DFT results

* Rh4Ni2Pd3 (Immm, orthorhombic): r2SCAN cell volume V (18 atoms) 246.3 Å³, volume per atom 13.68 Å³
* B2 PtAl (Pm-3m, cubic): r2SCAN cell volume V 28.81 Å³, number of formula units Z 1
* VAlO3 (R-3, rhombohedral): PBEsol cell volume V (hexagonal axes, Z = 6) 276.2 Å³, volume per atom 9.207 Å³
* BaPbZrHfO6 (I-4, tetragonal): PBEsol cell volume V (20 atoms) 283.5 Å³
* OsPSb (Pmn21, orthorhombic): PET-OMat-S+D3(BJ) (machine-learned potential) cell volume V 106.7 Å³, number of atoms in the cell 6, volume per atom 17.78 Å³
* rock-salt ScSe: PBE+SOC cell volume V (Z = 4) 166.5 Å³, volume per atom 20.81 Å³
* kagome FeSn (P6/mmm): r2SCAN (remark: not the ground state; doubtful) cell volume V (Z = 3) 109.8 Å³
* Y8GaSn2 (C2/m, monoclinic): r2SCAN cell volume V (Z = 2) 638.2 Å³
* PrCuSe2 (P21/c): r2SCAN cell volume V (Z = 4) 366.1 Å³, volume per atom 22.88 Å³
* KLa2CuS4 (Cmcm, orthorhombic): r2SCAN cell volume V (32 atoms) 825.9 Å³
* Mn3SiSe5 (P2221, orthorhombic): r2SCAN+rVV10 cell volume V 1788 Å³, number of atoms in the cell 72, volume per atom 24.84 Å³
* PdAuCu2 (R3m, rhombohedral): r2SCAN+rVV10 cell volume V (hexagonal axes, 12 atoms) 166.8 Å³
* NbFeIr (Imma, orthorhombic): r2SCAN cell volume V 177.6 Å³, number of atoms in the cell 12
* cubic perovskite SrHfO3: PBEsol cell volume V (Z = 1) 69.23 Å³, volume per atom 13.85 Å³
* CuAl (R-3m, rhombohedral): LDA cell volume V (hexagonal axes) 156.3 Å³, number of atoms in the cell 12, volume per atom 13.02 Å³
* Cs2CuNiCl6 (P-3m1): r2SCAN cell volume V (10 atoms) 268.1 Å³
* YbCdP2O7 (P-1): r2SCAN cell volume V 268.2 Å³, number of atoms in the cell 22
* alpha-Mg2SiO4: SevenNet-0+D3(BJ) (machine-learned potential) cell volume V 291.0 Å³, number of atoms in the cell 28
* PbV2P4O14 (P-1): PBE+U cell volume V (21 atoms) 274.5 Å³
* GaAl2P2As (I-4m2, tetragonal): PBE+D3 cell volume V (12 atoms) 259.5 Å³
* VMoSe5 (I4mm, tetragonal): PET-OMAD-S (machine-learned potential) cell volume V 481.7 Å³, number of atoms in the cell 14
* ordered TaWS3.5Se0.5 (P3m1, trigonal): r2SCAN+rVV10 cell volume V (12 atoms) 228.5 Å³
* Hf4Si3GeO16 (P-43m, cubic): MACE-MPA-0+D3(BJ) (machine-learned potential) cell volume V 570.4 Å³, number of formula units Z 1
* wurtzite CdSe (P63mc, hexagonal): vdW-DF2 cell volume V 129.3 Å³, number of formula units Z 2
* Pb2Mg2SSe3 (P4mm, tetragonal): r2SCAN cell volume V 198.2 Å³, number of formula units Z 1, volume per atom 24.78 Å³
* LiNd2BiO6 (P21/c, monoclinic): r2SCAN cell volume V 265.8 Å³, number of formula units Z 2
* MnIrZn2 (Fm-3m, cubic): r2SCAN cell volume V (Z = 4) 219.2 Å³
* K2SnCl6 (Fm-3m, cubic): LDA cell volume V 899.5 Å³, number of formula units Z 4
* Sc2RuIr (Fm-3m): PBEsol cell volume V 255.9 Å³, number of atoms in the cell 16, volume per atom 15.99 Å³
* Ba2PTaO6 (Fm-3m): PBE cell volume V (40 atoms) 560.1 Å³
* TiAuAl (F-43m, cubic): LDA cell volume V (Z = 4) 215.2 Å³, volume per atom 17.93 Å³
* SnSi2O6 (C222, orthorhombic): r2SCAN cell volume V (Z = 2) 290.1 Å³, volume per atom 16.12 Å³